Simulation summary

Calculations on SrS3 [P-421m] with r²SCAN yield a temperature coefficient of the band gap at 300 K of -0.85 meV/K, a zero-point motion correction to the bandgap of -203 meV, an E_g(300 K) − E_g(static lattice) of -374 meV, a ΔE_g (0 K → 300 K) of -171 meV and an average electronic permittivity ε_el of 5.70.
With r²SCAN, we obtain for wolframite-type GaNbO4 an explicit (electron-phonon) part of the temperature derivative of the energy gap at 300 K of -0.65 meV/K, a constant-volume zero-point band-gap renormalisation of -520 meV and an explicit electron-phonon contribution to the E_g shift at 300 K (zero-point plus thermal) of -616 meV.